| compound | symmetry | case | theory | LDA energy relative to the mixture of competing phases [meV/atom] |
|---|---|---|---|---|
| MgBeSi₂P₄ | I4̄ | compare: mixture | LDA against the same mixture relaxed again | 52 |